Computed values

r²SCAN gives Fe$_3$Mn (I4/mmm, No. 139) a rigidity modulus of 69.4 GPa, an E of 179 GPa, a transverse contraction ratio of 0.29, a ρ$_{calc}$ of 7.33 g/cm3, a bulk modulus of 144 GPa and a universal anisotropic index of 3.4.

r²SCAN+rVV10 gives Ga$_2$Mg$_2$S$_4$Te (P$\bar{3}$m1, No. 164) a rigidity modulus of 22 GPa and an E of 57 GPa.

r²SCAN predicts that SnTe$_4$Zr (Cmc2$_1$, No. 36) has a rigidity modulus of 13 GPa and an E of 31 GPa.

r²SCAN gives LaRhIr2B (P4/mmm) a rigidity modulus of 74.9 GPa, an E of 200 GPa, a transverse contraction ratio of 0.33, a ρ$_{calc}$ of 13.5 g/cm3, a bulk modulus of 199 GPa and a universal anisotropic index of 0.62.

r²SCAN gives Ti6Sn7O26 (P21/c) a rigidity modulus of 94 GPa and an E of 245 GPa.

In the lab, ZnTi1.5O4 (alloy, spinel, Fd-3m) shows a density of 4.52 g/cm³ (X-ray density). r²SCAN predicts that Zn2Ti3O8 (C2/m) has a rigidity modulus of 52.4 GPa, an E of 141 GPa, a transverse contraction ratio of 0.35, a ρ$_{calc}$ of 4.63 g/cm3, a bulk modulus of 150 GPa and a universal anisotropic index of 3.4.

r²SCAN+U gives Mn$_3$Ni$_{34}$O$_{40}$ (I4/mmm, No. 139) a rigidity modulus of 100 GPa and an E of 256 GPa.

r²SCAN+rVV10 gives LiLuPtSn (F$\bar{4}$3m, No. 216) a rigidity modulus of 63 GPa and an E of 159 GPa.

r²SCAN predicts that In$_2$PtYb (Cmcm, No. 63) has a rigidity modulus of 32.9 GPa, an E of 87.3 GPa, a transverse contraction ratio of 0.33, a ρ$_{calc}$ of 11.1 g/cm3, a bulk modulus of 84.3 GPa and a universal anisotropic index of 0.92.

r²SCAN gives In$_2$NZr$_4$ (I4$_1$/amd, No. 141) a rigidity modulus of 57.1 GPa, an E of 148 GPa, a transverse contraction ratio of 0.30, a ρ$_{calc}$ of 7.38 g/cm3, a bulk modulus of 121 GPa and a universal anisotropic index of 0.60.

r²SCAN gives InPtTa$_6$ (Pm$\bar{3}$, No. 200) a rigidity modulus of 87.8 GPa, an E of 231 GPa, a transverse contraction ratio of 0.32, a ρ$_{calc}$ of 16.2 g/cm3, a bulk modulus of 209 GPa and a universal anisotropic index of 0.53.

r²SCAN gives BaP$_2$Rh$_5$ (Immm, No. 71) a rigidity modulus of 62 GPa and an E of 164 GPa.